First-principles data

Measurements on AgBr (Fm-3m) find a = 5.77 Å (fcc).
Task: estimate the r2SCAN0 result for rock-salt AgBr in Fm-3m.
Answer: a 5.799 Å

Q: What does r2SCAN+rVV10 give for monoclinic AuCsI₂Br₂ in P2₁/c, monoclinic?
A: The occupation n_5p per Cs atom is 6.0, the normalized first moment of the occupied Cs 5p projected density of states about the VBM is -6.99 eV, the occupation n_5d per Au atom is 9.3, the normalized first moment of the occupied Au 5d projected density of states about the VBM is -4.02 eV, the occupation n_5p per I atom is 5.3 and the normalized first moment of the occupied I 5p projected density of states about the VBM is -1.29 eV.

Task: estimate the HSE06 result for trigonal YLaCN₂O₂ in P3m1, trigonal (under 10 GPa).
Answer: lowest zone-centre optic mode frequency (negative when imaginary) 104.5 1/cm

Task: estimate the HSE06 result for orthorhombic ordered In₀.₈Al₀.₂P₀.₆Sb₀.₄ in Imm2, orthorhombic (under 4 GPa).
Answer: a 4.201 Å, lattice constant b 4.230 Å, cell length c 29.72 Å, mass density 5.173 g/cc, average nearest-neighbor distance 2.549 Å and shortest P–neighbor distance in the first coordination shell 2.409 Å

Q: What does r2SCAN give for monoclinic AmY₃S₆ in P2₁/m, monoclinic?
A: The shortest Y–S distance is 2.67 Å and the shortest Am–S distance is 2.86 Å.

Task: estimate the r2SCAN result for LiScGeO4 in Pnma.
Answer: 44 component of the elastic stiffness tensor in Voigt notation 52.1 GPa, 55 component of the elastic stiffness tensor in Voigt notation 59.3 GPa and 66 component of the elastic stiffness tensor in Voigt notation 60.6 GPa

Task: estimate the r2SCAN with HSE06 band edges result for Al_Zn in orthorhombic ordered Mg₀.₇₅Zn₀.₂₅O in Pmmm, orthorhombic (under the most favorable growth conditions for the defect).
Answer: ΔEf(q = +1) with the Fermi energy at the VBM -2.53 eV and ΔEf(q = 0) with the Fermi energy at the VBM 2.31 eV

Task: estimate the r2SCAN with HSE06 band edges result for Li_Sr in Ruddlesden-Popper distrontium titanate.
Answer: PL band width W(300 K) for electron capture by the 0 state 0.66 eV

Task: estimate the BLYP result for Pb_Al in tetragonal AlB₄N₅ in I4̄, tetragonal (1 of 4 replaced).
Answer: cell spin magnetic moment 1 μ_B and max. atomic spin moment ms 0.128 μ_B

Q: What does r2SCAN+U give for triclinic MoSc₂CaO₆ in P1, triclinic?
A: The 45 component of the elastic stiffness tensor in Voigt notation is 1.5 GPa, the 46 component of the elastic stiffness tensor in Voigt notation is -8.6 GPa and the 56 component of the elastic stiffness tensor in Voigt notation is -10.0 GPa.

Q: What does r2SCAN+rVV10 give for tetragonal TlBaCaY(C₂O₄)₄·8H₂O in I4̄, tetragonal?
A: The cell volume per atom is 11.2 Å³ per atom.

Q: What does r2SCAN+U give for monoclinic VBa₂O₄ in P2₁/c, monoclinic?
A: The enthalpy of formation is -2.96 eV/atom.